DFT results

r2SCAN run on Cu6ZnAl5 (Immm) finished: L* = 88, a* value = 0.00, b* = -2, CIELAB chroma C* = 2
r2SCAN run on Ca2Zn2Ge3 (Cmcm) finished: L* = 76, a* value = 0.00, b* = -3, CIELAB chroma C* = 3
r2SCAN+rVV10 run on Pt2S3 (R-3m) finished: L* = 76, a* value = -2, b* = 0.00, CIELAB chroma C* = 2
r2SCAN+rVV10 run on AuTe2I (Pmma) finished: L* = 75, a* value = 2, b* = 8, CIELAB chroma C* = 9
r2SCAN run on FeRhPd2 (P4mm) finished: L* = 85, a* value = -1, b* = 3, CIELAB chroma C* = 3
r2SCAN+rVV10 run on Ag3SiTe4 (I-42m) finished: L* = 56, a* value = 3, b* = -3, CIELAB chroma C* = 4
r2SCAN run on Ti8Ge2C3N3 (P-3m1) finished: L* = 80, a* value = 2, b* = 10, CIELAB chroma C* = 10
r2SCAN+rVV10 run on Ca2PtSb (P21/m) finished: L* = 74, a* value = -1, b* = 1, CIELAB chroma C* = 1
r2SCAN run on LaNi5Si3 (Cmcm) finished: L* = 78, a* value = -1, b* = 7, CIELAB chroma C* = 7
r2SCAN run on NdNi2As2 (P4/nmm) finished: L* = 76, a* value = -2, b* = 1, CIELAB chroma C* = 2
r2SCAN run on IrPdZnSn (I-4m2) finished: L* = 75, a* value = 0.00, b* = 5, CIELAB chroma C* = 5
r2SCAN run on SrIn2Ga (P4/nmm) finished: L* = 83, a* value = 2, b* = -3, CIELAB chroma C* = 3
r2SCAN run on BaZnGa (P-6m2) finished: L* = 76, a* value = 6, b* = 11, CIELAB chroma C* = 13
r2SCAN run on La2Rh2In3 (C2/m) finished: L* = 77, a* value = -2, b* = 2, CIELAB chroma C* = 3
r2SCAN run on YTa6Sn6 (P6/mmm) finished: L* = 75, a* value = 2, b* = 3, CIELAB chroma C* = 3
r2SCAN run on LaPt2GeSb (P21/m) finished: L* = 72, a* value = 2, b* = -1, CIELAB chroma C* = 2
r2SCAN run on BaZnSbF (P4/nmm) finished: L* = 66, a* value = 3, b* = -12, CIELAB chroma C* = 12
r2SCAN run on V3Mo2Pd (P4/mmm) finished: L* = 83, a* value = 2, b* = 6, CIELAB chroma C* = 6
r2SCAN run on NbIrIn (P-62m) finished: L* = 81, a* value = -2, b* = 3, CIELAB chroma C* = 4
r2SCAN run on TiV4Mo5 (P4/mmm) finished: L* = 82, a* value = -2, b* = 3, CIELAB chroma C* = 3
r2SCAN run on HfGa4Al (P21/m) finished: L* = 86, a* value = -1, b* = 0.00, CIELAB chroma C* = 1
r2SCAN run on Ca4Au2Ge (R-3m) finished: L* = 85, a* value = -6, b* = 7, CIELAB chroma C* = 9
r2SCAN run on Ca2Zn5Al3 (Ibam) finished: L* = 79, a* value = -1, b* = 3, CIELAB chroma C* = 3
r2SCAN run on Mg5CuZn (P4/mmm) finished: L* = 91, a* value = -1, b* = -2, CIELAB chroma C* = 3